Calculated properties

Zr4Mo2BN (P-3m1); DFT (PBE); cell volume V (Z = 1): 131.9 Å³; volume per atom: 16.49 Å³
Na3AsS4 (sodium thioarsenate) (I-42m); r2SCAN meta-GGA; cell volume V (Z = 2): 429.9 Å³